DFT results

| formula | space group | method | result |
|---|---|---|---|
| rhombohedral Sb₂Se₃ | - | PET-MAD-S 1.6+D3(BJ) (machine-learned potential) | unit cell volume (hexagonal axes) 405.9 Å³; number of atoms in the cell 15 |
| cubic Ag₄SO | P4̄3m, no. 215 | PBE | unit cell volume 133.4 Å³; number of formula units Z 1; volume per atom 22.24 Å³ |
| InAlTeO6 | P312 | r²SCAN | unit cell volume (9 atoms) 99.54 Å³; volume per atom 11.06 Å³ |
| monoclinic VTi₂SiP₅ | P2₁/c, no. 14 | r2SCAN+rVV10 | unit cell volume 493.6 Å³; number of formula units Z 4 |
| Pt2SiS6 | Pnnm | r2SCAN+rVV10 | unit cell volume (Z = 2) 313.4 Å³ |
| scheelite WSrO₄ | I4₁/a, no. 88 | MACE-MPA-0 (machine-learned potential) | unit cell volume 370.6 Å³; number of atoms in the cell 24 |
| Lu2MnAlO6 | P4/mmm | LDA | unit cell volume 95.55 Å³; number of formula units Z 1 |
| beta-NaFeO2-type InLiS₂ | - | r2SCANh | unit cell volume (16 atoms) 365.0 Å³ |